Calculated properties

1. InGaO3 (R3c): CHGNet 0.3.0 (machine-learned potential) cell volume V (hexagonal axes) 343.4 Å³, number of atoms in the cell 30, volume per atom 11.45 Å³
2. Hf2TiNbN4 (P2/m): DFT (PBEsol) volume of the unit cell (8 atoms) 85.55 Å³, volume per atom 10.69 Å³
3. Hf2Zn2In (Cmmm): r2SCAN meta-GGA volume of the unit cell (10 atoms) 183.3 Å³
4. CsHgGaS3 (C2/c): r²SCAN+rVV10 volume of the conventional unit cell 2611 Å³, number of formula units Z 16